Computed values

NbRhGe in F-43m, no. 216 by DFT (PBEsol) -> cell volume (Z = 4) 205.8 Å³
ZrRuTe4 in P2_1/m, no. 11 by r2SCAN meta-GGA -> cell volume V 339.1 Å³, number of atoms in the cell 12
Zr5NbMn6 in Immm, no. 71 by r2SCAN meta-GGA -> cell volume (24 atoms) 444.2 Å³
Zr3RhAl3Sn2 in P-62m, no. 189 by DFT (PBEsol) -> unit cell volume (9 atoms) 170.8 Å³
Ta2Co2Al in P4/mbm, no. 127 by DFT (PBEsol) -> cell volume V 140.7 Å³, number of atoms in the cell 10
antiperovskite Sr3PbO in Pm-3m by r2SCAN meta-GGA -> cell volume V (Z = 1) 137.9 Å³
Ca6SnSiO2 in P4/mmm by r2SCAN meta-GGA -> unit cell volume 216.6 Å³, number of formula units Z 1
Al4SbP3 in P-43m, no. 215 by DFT (PBEsol) -> conventional cell volume 179.0 Å³, number of formula units Z 1, volume per atom 22.38 Å³
Cd3Zn3S2Se4 in P3m1 by DFT (PBEsol) -> volume of the unit cell 288.5 Å³, number of formula units Z 1
NbV3C4 in Pm-3m, no. 221 by HSE06 hybrid DFT -> unit cell volume (Z = 1) 74.94 Å³
La2Ru4ZnGe3 in P-4m2, no. 115 by MACE-MPA-0 (machine-learned potential) -> cell volume 189.0 Å³, number of atoms in the cell 10
NbPt6Ni2 in C2/m, no. 12 by r2SCAN meta-GGA -> unit-cell volume 260.8 Å³, number of atoms in the cell 18, volume per atom 14.49 Å³
CrPt3 in P6_3/mmc, no. 194 by r2SCAN meta-GGA -> volume of the unit cell 119.4 Å³, number of atoms in the cell 8
In2Ga2SSe3 in Cm, no. 8 by r2SCAN+D3(BJ)-ATM+SOC -> volume of the unit cell 421.5 Å³, number of formula units Z 2, volume per atom 26.34 Å³
LuCrAsS in P4/nmm, no. 129 by PET-OMat-S (machine-learned potential) (remark: doubtful: it relaxed to a cell whose proportions differ from the given one's by over 8%) -> unit cell volume (Z = 2) 160.5 Å³
CrVS2Se2 in P3m1 by r2SCAN+rVV10 -> cell volume 109.6 Å³, number of atoms in the cell 6
BaSrRu2O6 in P3m1, no. 156 by DFT (PBEsol) -> unit cell volume 138.8 Å³, number of formula units Z 1
CrNb15O13 in P4/mmm, no. 123 by r2SCAN meta-GGA -> unit cell volume 372.6 Å³, number of atoms in the cell 29
CuRuRhNiAl4 in Pmm2, no. 25 by PET-MAD-S 1.6 (machine-learned potential) -> conventional cell volume (Z = 1) 102.5 Å³
SnPb5SeTeS4 in Pm, no. 6 by HSE06 hybrid DFT -> cell volume V 344.3 Å³, number of formula units Z 1
tetragonal zirconium oxide by PET-OMAD-S+D3(BJ) (machine-learned potential) -> cell volume V (Z = 2) 65.15 Å³
RbSe3 in P-1 by r2SCAN meta-GGA -> unit-cell volume (Z = 4) 537.2 Å³
CuAg2P in Cmcm by r2SCAN+rVV10 -> cell volume V (Z = 4) 256.5 Å³
Ba2LaRuS3O3 in Fmm2, no. 42 by SevenNet-l3i5 (machine-learned potential) -> unit-cell volume 844.8 Å³, number of atoms in the cell 40